Computed values

At the r²SCAN level, Ce5C6Br3 (C2/m) shows a volume of the conventional unit cell (Z = 4) of 1203 Å³.
At the r²SCAN level, IrMn4Ta5 (P4/mmm) shows a volume of the conventional unit cell (10 atoms) of 145.2 Å³.
At the r²SCAN level, Be5Lu6F28 (I-4m2) shows a volume of the conventional unit cell (Z = 2) of 1113 Å³ and a volume per atom of 14.27 Å³.
At the PBEsol level, BaCO3 (R32) shows a volume of the conventional unit cell (hexagonal axes) of 252.2 Å³ and a number of atoms in the cell of 15.